DFT results

According to r²SCAN shifted to the HSE06 gap, Si19Te8 (R3c, #161) has a n∞ of 4.27, a clamped-ion dielectric permittivity ε(∞) of 18.2, a n at 589 nm of 5.96, a Δn (long-wavelength limit) of 0.216, a Δn(589 nm) of 0.344 and a direct-transition absorption onset at α = 1 × 10⁴ cm⁻¹ of 1.74 eV.
At the r²SCAN+rVV10 shifted to the HSE06 gap level, BaSe3Si (C2/m, #12) shows a n∞ of 2.39, a clamped-ion dielectric permittivity ε(∞) of 5.71, a n at 589 nm of 2.53, a Δn (long-wavelength limit) of 0.145, a Δn(589 nm) of 0.176 and a νd of 13.
According to r²SCAN shifted to the HSE06 gap, DyHfF7 (P21) has a n∞ of 1.47, a clamped-ion dielectric permittivity ε(∞) of 2.16, a n at 589 nm of 1.48, a Δn (long-wavelength limit) of 0.013, a Δn(589 nm) of 0.013 and a νd of 94.
At the r²SCAN shifted to the HSE06 gap level, AlCuGeSe4 (I-4, #82) shows a n∞ of 2.76, a clamped-ion dielectric permittivity ε(∞) of 7.61, a n at 589 nm of 3.31, a Δn (long-wavelength limit) of 0.062, a Δn(589 nm) of 0.212 and a direct-transition absorption onset at α = 1 × 10⁴ cm⁻¹ of 2.12 eV.
At the r²SCAN+U shifted to the HSE06 gap level, Co2O16P5 (P2/c, #13) shows a n∞ of 2.02, a clamped-ion dielectric permittivity ε(∞) of 4.07, a n at 589 nm of 1.26, a Δn (long-wavelength limit) of 0.209, a Δn(589 nm) of 1.236 and a direct-transition absorption onset at α = 1 × 10⁴ cm⁻¹ of 1.35 eV.
According to r²SCAN+rVV10 shifted to the HSE06 gap, Br2Ca2S (R-3m, #166) has a n∞ of 1.90, a clamped-ion dielectric permittivity ε(∞) of 3.60, a n at 589 nm of 1.94, a Δn (long-wavelength limit) of 0.021, a Δn(589 nm) of 0.023 and a νd of 28.
According to r²SCAN shifted to the HSE06 gap, Cs2Hf2O5 (C2/m) has a n∞ of 1.80, a clamped-ion dielectric permittivity ε(∞) of 3.24, a n at 589 nm of 1.83, a Δn (long-wavelength limit) of 0.100, a Δn(589 nm) of 0.106 and a νd of 45.
At the r²SCAN shifted to the HSE06 gap level, BaGa12O19 (P63mc, #186) shows a n∞ of 1.90, a clamped-ion dielectric permittivity ε(∞) of 3.62, a n at 589 nm of 1.93, a Δn (long-wavelength limit) of 0.015, a Δn(589 nm) of 0.014 and a νd of 44.
At the r²SCAN+rVV10 shifted to the HSE06 gap level, C12H13BrO2 (C2, #5) shows a n∞ of 1.72, a clamped-ion dielectric permittivity ε(∞) of 2.97, a n at 589 nm of 1.76, a Δn (long-wavelength limit) of 0.224, a Δn(589 nm) of 0.249 and a νd of 31.
According to r²SCAN shifted to the HSE06 gap, CsReO4 (Pnma) has a n∞ of 1.79, a clamped-ion dielectric permittivity ε(∞) of 3.19, a n at 589 nm of 1.82, a Δn (long-wavelength limit) of 0.005, a Δn(589 nm) of 0.006 and a νd of 35.
At the r²SCAN+rVV10 shifted to the HSE06 gap level, AuKTe2 (P4/mbm, #127) shows a n∞ of 3.15, a clamped-ion dielectric permittivity ε(∞) of 9.90, a n at 589 nm of 4.17, a Δn (long-wavelength limit) of 1.015, a Δn(589 nm) of 1.911 and a direct-transition absorption onset at α = 1 × 10⁴ cm⁻¹ of 1.66 eV.
According to r²SCAN shifted to the HSE06 gap, HPSrZn (P4/nmm, #129) has a n∞ of 2.69, a clamped-ion dielectric permittivity ε(∞) of 7.25, a n at 589 nm of 2.93, a Δn (long-wavelength limit) of 0.095, a Δn(589 nm) of 0.115 and a direct-transition absorption onset at α = 1 × 10⁴ cm⁻¹ of 2.89 eV.
At the r²SCAN+rVV10 shifted to the HSE06 gap level, Be2Br8KNp (R-3, #148) shows a n∞ of 1.80, a clamped-ion dielectric permittivity ε(∞) of 3.23, a n at 589 nm of 1.83, a Δn (long-wavelength limit) of 0.023, a Δn(589 nm) of 0.028 and a νd of 37.
Experiment gives AsS (realgar, P21/c) a refractive index of 2.684 (at 589 nm, biaxial crystal) and a size of the birefringence of 0.166 (at 589 nm). At the r²SCAN+rVV10 shifted to the HSE06 gap level, AsS (Pbcn, #60) shows a n∞ of 3.12, a clamped-ion dielectric permittivity ε(∞) of 9.75, a n at 589 nm of 3.60, a Δn (long-wavelength limit) of 0.246, a Δn(589 nm) of 0.618 and a direct-transition absorption onset at α = 1 × 10⁴ cm⁻¹ of 1.37 eV.
According to r²SCAN shifted to the HSE06 gap, CaCdO7P2 (P-1, #2) has a n∞ of 1.68, a clamped-ion dielectric permittivity ε(∞) of 2.83, a n at 589 nm of 1.70, a Δn (long-wavelength limit) of 0.018, a Δn(589 nm) of 0.018 and a νd of 71.
According to r²SCAN shifted to the HSE06 gap with spin–orbit coupling, At2Pb3Te2 (C2/m, #12) has a n∞ of 4.17, a clamped-ion dielectric permittivity ε(∞) of 17.4, a n at 589 nm of 4.10, a Δn (long-wavelength limit) of 0.809, a Δn(589 nm) of 0.269 and a direct-transition absorption onset at α = 1 × 10⁴ cm⁻¹ of 0.70 eV.
According to r²SCAN+rVV10 shifted to the HSE06 gap, Ba2BiOSbSr2 (I4mm, #107) has a n∞ of 2.84, a clamped-ion dielectric permittivity ε(∞) of 8.07, a n at 589 nm of 3.24, a Δn (long-wavelength limit) of 0.174, a Δn(589 nm) of 0.056 and a direct-transition absorption onset at α = 1 × 10⁴ cm⁻¹ of 1.03 eV.
At the r²SCAN shifted to the HSE06 gap level, AgAlO2 (I-42d, #122) shows a n∞ of 1.89, a clamped-ion dielectric permittivity ε(∞) of 3.56, a n at 589 nm of 1.94, a Δn (long-wavelength limit) of 0.012, a Δn(589 nm) of 0.016 and a direct-transition absorption onset at α = 1 × 10⁴ cm⁻¹ of 2.77 eV.
At the r²SCAN shifted to the HSE06 gap level, AuKN4O12 (P21/c, #14) shows a n∞ of 1.73, a clamped-ion dielectric permittivity ε(∞) of 2.99, a n at 589 nm of 1.79, a Δn (long-wavelength limit) of 0.131, a Δn(589 nm) of 0.158 and a νd of 17.
As measured, ClKO3 (P21/m) has a size of the birefringence of 0.115 (at 589 nm). As measured, ClKO3 (monoclinic, P21/m) has a refractive index of 1.409 (at 589 nm, lower of two listed indices). According to r²SCAN shifted to the HSE06 gap, ClKO3 (Pnma, #62) has a n∞ of 1.57, a clamped-ion dielectric permittivity ε(∞) of 2.47, a n at 589 nm of 1.59, a Δn (long-wavelength limit) of 0.104, a Δn(589 nm) of 0.109 and a νd of 58.
According to r²SCAN shifted to the HSE06 gap, BMg3N3 (P63/m, #176) has a n∞ of 2.13, a clamped-ion dielectric permittivity ε(∞) of 4.55, a n at 589 nm of 2.21, a Δn (long-wavelength limit) of 0.206, a Δn(589 nm) of 0.243 and a νd of 20.
At the r²SCAN shifted to the HSE06 gap level, InAl3As4 (P-43m) shows a n∞ of 2.94, a clamped-ion dielectric permittivity ε(∞) of 8.65, a n at 589 nm of 3.33, a direct-transition absorption onset at α = 1 × 10⁴ cm⁻¹ of 2.18 eV, a theoretical onset energy in excess of the band gap Eg of 0.00 eV and a direct-transition absorption onset at α = 10 × 10⁴ cm⁻¹ of 3.04 eV.
According to r²SCAN+rVV10 shifted to the HSE06 gap, Mo2Se4Te2W (P3m1, #156) has a n∞ of 3.65, a clamped-ion dielectric permittivity ε(∞) of 13.3, a n at 589 nm of 4.17, a Δn (long-wavelength limit) of 0.833, a Δn(589 nm) of 1.053 and a direct-transition absorption onset at α = 1 × 10⁴ cm⁻¹ of 1.56 eV.
At the r²SCAN+rVV10 shifted to the HSE06 gap level, C2H7N7O (P21/c, #14) shows a n∞ of 1.69, a clamped-ion dielectric permittivity ε(∞) of 2.84, a n at 589 nm of 1.71, a Δn (long-wavelength limit) of 0.273, a Δn(589 nm) of 0.291 and a νd of 42.
According to r²SCAN+rVV10 shifted to the HSE06 gap, Cl4InRb2Tl (P2/m, #10) has a n∞ of 1.82, a clamped-ion dielectric permittivity ε(∞) of 3.32, a n at 589 nm of 1.87, a Δn (long-wavelength limit) of 0.003, a Δn(589 nm) of 0.002 and a νd of 21.
According to r²SCAN shifted to the HSE06 gap, Ba2AuScO4 (P4/mmm) has a n∞ of 2.10, a clamped-ion dielectric permittivity ε(∞) of 4.40, a n at 589 nm of 2.17, a Δn (long-wavelength limit) of 0.096, a Δn(589 nm) of 0.124 and a νd of 19.
According to r²SCAN shifted to the HSE06 gap with spin–orbit coupling, ordered Cd0.75Zn0.25Te (P-43m, #215) has a n∞ of 2.71, a clamped-ion dielectric permittivity ε(∞) of 7.32, a n at 589 nm of 3.03, a direct-transition absorption onset at α = 1 × 10⁴ cm⁻¹ of 1.52 eV, a theoretical onset energy in excess of the band gap Eg of 0.07 eV and a direct-transition absorption onset at α = 10 × 10⁴ cm⁻¹ of 2.80 eV.
At the r²SCAN+U+rVV10 shifted to the HSE06 gap level, Cl6CrRbSr (P-31c, #163) shows a n∞ of 1.67, a clamped-ion dielectric permittivity ε(∞) of 2.79, a n at 589 nm of 1.70, a Δn (long-wavelength limit) of 0.018, a Δn(589 nm) of 0.019 and a νd of 31.
According to r²SCAN+rVV10 shifted to the HSE06 gap, Te2Br (Pnma) has a n∞ of 3.65, a clamped-ion dielectric permittivity ε(∞) of 13.3, a n at 589 nm of 4.73, a Δn (long-wavelength limit) of 1.118, a Δn(589 nm) of 0.530 and a direct-transition absorption onset at α = 1 × 10⁴ cm⁻¹ of 0.94 eV.
According to r²SCAN+U+rVV10 shifted to the HSE06 gap, CoF3H (P21/c, #14) has a n∞ of 1.47, a clamped-ion dielectric permittivity ε(∞) of 2.17, a n at 589 nm of 1.48, a Δn (long-wavelength limit) of 0.032, a Δn(589 nm) of 0.033 and a νd of 78.
According to r²SCAN+rVV10 shifted to the HSE06 gap, Br8C2Pr5 (P-1, #2) has a n∞ of 2.73, a clamped-ion dielectric permittivity ε(∞) of 7.48, a n at 589 nm of 2.36, a Δn (long-wavelength limit) of 0.593, a Δn(589 nm) of 2.103 and a direct-transition absorption onset at α = 1 × 10⁴ cm⁻¹ of 0.89 eV.
At the r²SCAN shifted to the HSE06 gap level, Ca3OsO6 (P21/c) shows a n∞ of 2.82, a clamped-ion dielectric permittivity ε(∞) of 7.96, a Δn (long-wavelength limit) of 0.885, a Δn(589 nm) of 2.633 and a direct-transition absorption onset at α = 1 × 10⁴ cm⁻¹ of 1.45 eV.